[r2SCAN meta-GGA] Ga4Zn5Ni4Li3 (P-43m): net magnetic moment = 0.00 μB/formula unit